Simulation summary

formula & symmetry & functional & plasma frequency [eV] & rms Fermi velocity [×10⁵ m/s] & resistivity times mean free path [×10⁻¹⁶ Ω m²] & lowest plasma frequency [eV] & highest plasma frequency [eV] & resistivity times mean free path along best axis [×10⁻¹⁶ Ω m²] \\
\hline
Ti$_6$Ir$_5$Zn & C2/m & r²SCAN & 2.43 & 2.89 & 25.5 & 1.94 & 2.87 & 18.7 \\